Computed values

Be2CoPd2 [I4/mmm] by r²SCAN → unit-cell volume (10 atoms) 108.9 Å³
Ca3Ir2Sr2 [C2/m] by PET-OMat-S (machine-learned potential) → unit-cell volume 415.9 Å³, number of formula units Z 2, volume per atom 29.71 Å³
K2S3Th [C2/m] by r²SCAN → unit-cell volume (24 atoms) 698.9 Å³
GeSi2 [P3m1] by PET-OMat-S (machine-learned potential) → unit-cell volume 256.8 Å³, number of formula units Z 4